Calculated properties

r2SCAN+rVV10 gives YPSe3S (P-1) a mean electron mass of 0.89 m_e.
r²SCAN predicts that Ba2LaTaO6 (R-3) has a mean electron mass of 0.95 m_e.
r²SCAN gives LiCsSeO₄ (P31c) a mean electron mass of 0.66 m_e.
r²SCAN gives samarium orthoarsenate (I4₁/a) a mean electron mass of 0.53 m_e.